Simulation summary

Ga₂Sr₅ [C2/c, no. 15] | r2SCAN | site moments (Ga): 0.22 μB
KCu2Cl4 [Fddd] | r2SCAN+U+rVV10 | site moments (Cu): 0.31 μB | site moments (Cl): 0.08 μB
BaMnP2S8 [P-3] | r2SCAN | site moments (Mn): 3.07 μB
C₂CuEuO₆ [C2/c, no. 15] | r2SCAN | site moments (Eu): 6.36 μB | site moments (Cu): -0.33 μB
CrN₅Ti₄ [I4/mmm, no. 139] | r2SCAN | site moments (Cr): 2.29 μB
MnNi₁₂Sb₃ [P4/mmm, no. 123] | r2SCAN | site moments (Mn): 3.66 μB
YbIrF7 [P21] | r2SCAN | site moments (Yb): 0.90 μB | site moments (Ir): 0.53 μB
Co3Pt [Pmm2] | r2SCAN | site moments (Pt): 0.40 μB
CoTaTi₄ [Cmmm, no. 65] | r2SCAN | site moments (Ta): 0.20 μB | site moments (Co): 1.46 μB
V2MnFe [Fm-3m] | r2SCAN | site moments (V): -1.86 μB | site moments (Mn): 2.89 μB | site moments (Fe): 2.70 μB
MnNiPdPt [Pmmm, no. 47] | r2SCAN | site moments (Mn): 3.97 μB | site moments (Ni): 0.86 μB | site moments (Pd): 0.32 μB | site moments (Pt): 0.33 μB
CrNi₃O₁₆P₄ [Pm, no. 6] | r2SCAN+U | site moments (Cr): 1.92 μB
nickel antimonide sulfide [Pmn2₁, no. 31] | r2SCAN | site moments (Ni): 0.43 μB | site moments (S): 0.07 μB
Eu2FeSbO6 [C2/m] | r2SCAN+U | site moments (Eu): 6.39 μB | site moments (Fe): -3.50 μB
MnNi₁₅Sn₄ [P4/mmm, no. 123] | r2SCAN | site moments (Mn): 3.60 μB
C₁₃H₁₄BrCuN₃O₆ [P-1, no. 2] | r2SCAN+rVV10 | site moments (Cu): 0.65 μB
CrFeNbTa [P4mm, no. 99] | r2SCAN | site moments (Ta): -0.28 μB | site moments (Nb): -0.33 μB | site moments (Cr): 0.45 μB | site moments (Fe): 1.68 μB
EuGe₂Na₄S₆ [C2, no. 5] | r2SCAN | site moments (Eu): 6.84 μB
Mn2Fe3Cr(PO4)6 [P1] | r2SCAN+U | site moments (Cr): 1.82 μB
BaNiSe₃U [Cmcm, no. 63] | r2SCAN+rVV10 | site moments (Ni): -0.39 μB | site moments (U): 2.17 μB
Cl₆HgPaRb₂ [R3, no. 146] | r2SCAN+rVV10 | site moments (Pa): 0.93 μB
Rb5Te2Cl2 [Cmce] | r2SCAN+rVV10 | site moments (Te): 0.33 μB
Rb4InNp3S8 [R-3m] | r2SCAN+rVV10 | site moments (In): 0.05 μB | site moments (Np): 3.62 μB
ordered Hf₀.₅Zr₀.₅Co₂ [F-43m, no. 216] | r2SCAN | site moments (Hf): -0.29 μB | site moments (Zr): -0.34 μB | site moments (Co): 1.36 μB
EuGe₂La₂S₈ [Cc, no. 9] | r2SCAN+rVV10 | site moments (Eu): 6.83 μB
ScCo5 [F-43m] | r2SCAN | site moments (Sc): -0.40 μB
Cr2FePt9 [P4/mmm] | r2SCAN | site moments (Cr): 3.13 μB | site moments (Fe): 3.60 μB
AgF₆GdRb₂ [Fm-3m, no. 225] | r2SCAN | site moments (Gd): 6.82 μB
S₆U₂Zr [C2/m, no. 12] | r2SCAN+rVV10 | site moments (U): 1.88 μB | site moments (Zr): 0.04 μB
NiPt₂Sc₂ [Immm, no. 71] | r2SCAN | site moments (Ni): 0.15 μB
TiV3O8 [Cc] | r2SCAN+U | site moments (Ti): 0.05 μB
Ag₂Ca₈Ga [Cm, no. 8] | r2SCAN | site moments (Ga): 0.09 μB